- NiNb₂S₆ (No. 12): PBEsol+DMFT linear specific heat coefficient γ 4.707 mJ/(mol K²)
- MgPtPdGe (No. 47): PBEsol+DMFT linear specific heat coefficient γ 3.856 mJ/(mol K²)
- Hf₂NbCN₂ (No. 139): PBEsol+DMFT linear specific heat coefficient γ 4.374 mJ/(mol K²)
- Zr₃Co₂PtAl₃ (No. 189): PBEsol+DMFT linear specific heat coefficient γ 14.490 mJ/(mol K²)
- La₂Ru₂Zn (No. 71): PBEsol+DMFT linear specific heat coefficient γ 11.565 mJ/(mol K²)
- PdNi₃ (No. 194): PBEsol+DMFT linear specific heat coefficient γ 121.24 mJ/(mol K²)
- WTaRu₆ (No. 187): PBEsol+DMFT linear specific heat coefficient γ 31.240 mJ/(mol K²)
- MoSi (No. 62): PBEsol+DMFT linear specific heat coefficient γ 1.254 mJ/(mol K²)
- NiCo2Ge2 (P-6m2), (11-20) surface, 5.8 Å film: PBEsol+DMFT (remark: not the ground state) linear specific heat coefficient γ 38.820 mJ/(mol K²)
- hcp Ti, -2% uniaxial strain along [0001]: PBEsol+DMFT linear specific heat coefficient γ 2.566 mJ/(mol K²) [experiment: unstrained Ti (hcp, P63/mmc): Sommerfeld coefficient = 3.35 mJ/(mol K²) (specific heat)]
- ordered Hf₀.₅Ti₀.₅WO₄ (No. 44): PBEsol+DMFT linear specific heat coefficient γ 5.496 mJ/(mol K²)
- TiRu₃ (No. 221): PBEsol+DMFT linear specific heat coefficient γ 12.712 mJ/(mol K²)